First-principles data

formula; space group; method; result
BaGa2Te2Se2; Cccm; r2SCAN+rVV10; "hole mass (along c) 0.34 m_e; hole mass (along a) 0.99 m_e; hole mass (along b) 8.2 m_e"
CaLaON; R3m, rhombohedral; r2SCAN; "hole mass (in the ab plane) 6.3 m_e; hole mass (along c) 24 m_e"
Ag2TcCl4F2; C2/m, monoclinic; r2SCAN+rVV10; "hole mass (at 4° from a) 2.6 m_e; hole mass (along b) 5.5 m_e; hole mass (at 4° from the normal to the ab plane) 16 m_e"
LiICl4; P2_1/c, monoclinic; r2SCAN+rVV10; "hole mass (at 18° from a) 3.2 m_e; hole mass (along b) 5.5 m_e; hole mass (at 18° from the normal to the ab plane) 7.7 m_e"
K2VCl4F; P4/mmm, tetragonal; r2SCAN+U+rVV10; hole mass (along c) 6.8 m_e
Na2Li2IrO4; C2/m, monoclinic; r2SCAN; "hole mass (at 6° from the normal to the ab plane) 2.7 m_e; hole mass (along b) 3.7 m_e; hole mass (at 6° from a) 37 m_e"
GaSnF5; C2/c, monoclinic; r2SCAN; "hole mass (at 2° from c) 1.7 m_e; hole mass (along b) 27 m_e"
LaMgReO6; P312; r2SCAN; "hole mass (in the ab plane) 7.1 m_e; hole mass (along c) 2.7 m_e"
Sr3CaBi2; Ibam, orthorhombic; r2SCAN+rVV10; "hole mass (along c) 0.62 m_e; hole mass (along b) 0.64 m_e; hole mass (along a) 0.65 m_e"
Ca3Ta2O8; C2/c, monoclinic; r2SCAN; hole mass (along c) 1.2 m_e
Cs2IrOCl5; Cmcm; r2SCAN+rVV10; "hole mass (along c) 7.7 m_e; hole mass (along a) 37 m_e"
BaCaAs2; P-6m2, hexagonal; r2SCAN+rVV10; "hole mass (in the ab plane) 0.82 m_e; hole mass (along c) 0.63 m_e"